First-principles data

r²SCAN run on Ag5PdSe5 (C2/m) finished: reflectance (450 nm) = 38 %, reflectance (550 nm) = 42 %, reflectance (633 nm) = 44 %, reflectance (650 nm) = 46 %